DFT results

YHfPd2 (space group No. 166) by r²SCAN → lightness in the CIE L*a*b* color space 75, color coordinate a* 5, b* (CIELAB color) 8, C* (CIELAB color) 10
BaRhGa2 (space group No. 63) by r²SCAN → lightness in the CIE L*a*b* color space 76, color coordinate a* 2, b* (CIELAB color) 10, C* (CIELAB color) 10
Y5Ni2Cu (space group I4/mcm) by r²SCAN → lightness in the CIE L*a*b* color space 80, color coordinate a* -1, b* (CIELAB color) 4, C* (CIELAB color) 4
Pd6CuGa5 (space group No. 10) by r²SCAN → lightness in the CIE L*a*b* color space 76, color coordinate a* 7, b* (CIELAB color) 16, C* (CIELAB color) 18
Sr3Ag4Au2 (space group No. 12) by r²SCAN → lightness in the CIE L*a*b* color space 81, color coordinate a* -5, b* (CIELAB color) 2, C* (CIELAB color) 5
La3YIn (space group No. 63) by r²SCAN → lightness in the CIE L*a*b* color space 85, color coordinate a* 1, b* (CIELAB color) 2, C* (CIELAB color) 3
Hf4NbC4 (space group No. 87) by r²SCAN → lightness in the CIE L*a*b* color space 73, color coordinate a* 2, b* (CIELAB color) 8, C* (CIELAB color) 8
LaPtAl2Ge (space group No. 107) by r²SCAN → lightness in the CIE L*a*b* color space 78, color coordinate a* -1, b* (CIELAB color) 2, C* (CIELAB color) 2
Ba5In2Al3Sn (space group No. 187) by r²SCAN → lightness in the CIE L*a*b* color space 74, color coordinate a* 4, b* (CIELAB color) -1, C* (CIELAB color) 4
BaPtSi4 (space group No. 12) by r²SCAN → lightness in the CIE L*a*b* color space 78, color coordinate a* 0.00, b* (CIELAB color) 2, C* (CIELAB color) 2
La2Rh4ZnP3 (space group No. 115) by r²SCAN → lightness in the CIE L*a*b* color space 74, color coordinate a* 3, b* (CIELAB color) 2, C* (CIELAB color) 3
BaPd2In2 (space group No. 129) by r²SCAN → lightness in the CIE L*a*b* color space 85, color coordinate a* -5, b* (CIELAB color) 21, C* (CIELAB color) 21
PdPtSb4 (space group P21/c) by r²SCAN → lightness in the CIE L*a*b* color space 82, color coordinate a* 0.00, b* (CIELAB color) 0.00, C* (CIELAB color) 0.00
Sc6Sn2B (space group No. 225) by r²SCAN → lightness in the CIE L*a*b* color space 75, color coordinate a* -1, b* (CIELAB color) 3, C* (CIELAB color) 3
Au6ZnIn (space group No. 123) by r²SCAN → lightness in the CIE L*a*b* color space 84, color coordinate a* 3, b* (CIELAB color) 8, C* (CIELAB color) 8
Pd4Pt5Ag2 (space group No. 12) by r²SCAN → lightness in the CIE L*a*b* color space 86, color coordinate a* 1, b* (CIELAB color) 3, C* (CIELAB color) 3
Ag4Ga (space group No. 87) by r²SCAN → lightness in the CIE L*a*b* color space 89, color coordinate a* 3, b* (CIELAB color) 4, C* (CIELAB color) 5
ScTiFe4 (space group No. 216) by r²SCAN → lightness in the CIE L*a*b* color space 82, color coordinate a* 2, b* (CIELAB color) 6, C* (CIELAB color) 7
LaYMo2Si2C (space group No. 8) by r²SCAN → lightness in the CIE L*a*b* color space 76, color coordinate a* -2, b* (CIELAB color) 3, C* (CIELAB color) 4
ordered LaAgGe0.5Si0.5 (space group No. 156) by r²SCAN → lightness in the CIE L*a*b* color space 74, color coordinate a* 5, b* (CIELAB color) 2, C* (CIELAB color) 5
BaNiPdGa (space group R3m) by r²SCAN → lightness in the CIE L*a*b* color space 77, color coordinate a* 0.00, b* (CIELAB color) 1, C* (CIELAB color) 1
Sr2Pt4AgAs3 (space group No. 115) by r²SCAN → lightness in the CIE L*a*b* color space 75, color coordinate a* -5, b* (CIELAB color) 7, C* (CIELAB color) 9
MnPt5Ag2 (space group I4/mmm) by r²SCAN → lightness in the CIE L*a*b* color space 83, color coordinate a* 2, b* (CIELAB color) 0.00, C* (CIELAB color) 2
Sc6Ni2Al (space group Immm) by r²SCAN → lightness in the CIE L*a*b* color space 78, color coordinate a* 1, b* (CIELAB color) 3, C* (CIELAB color) 4
Hf3Pt2Si3 (space group No. 63) by r²SCAN → lightness in the CIE L*a*b* color space 74, color coordinate a* 1, b* (CIELAB color) 1, C* (CIELAB color) 2
Hf2CP (space group No. 166) by r²SCAN → lightness in the CIE L*a*b* color space 69, color coordinate a* -1, b* (CIELAB color) 3, C* (CIELAB color) 3
YAgGa (space group C2/m) by r²SCAN → lightness in the CIE L*a*b* color space 75, color coordinate a* 1, b* (CIELAB color) 8, C* (CIELAB color) 8
Ba2Mg2Ga (space group No. 15) by r²SCAN → lightness in the CIE L*a*b* color space 79, color coordinate a* 0.00, b* (CIELAB color) 0.00, C* (CIELAB color) 0.00
Hf2ZnP (space group No. 11) by r²SCAN → lightness in the CIE L*a*b* color space 74, color coordinate a* 1, b* (CIELAB color) 3, C* (CIELAB color) 3
Sr2Ir4Ga3Ge (space group No. 115) by r²SCAN → lightness in the CIE L*a*b* color space 81, color coordinate a* -1, b* (CIELAB color) 3, C* (CIELAB color) 3
CaIn6Sn5 (space group No. 71) by r²SCAN → lightness in the CIE L*a*b* color space 93, color coordinate a* 0.00, b* (CIELAB color) -1, C* (CIELAB color) 1
Hf2Zr3In3 (space group Immm) by r²SCAN → lightness in the CIE L*a*b* color space 78, color coordinate a* 1, b* (CIELAB color) 4, C* (CIELAB color) 4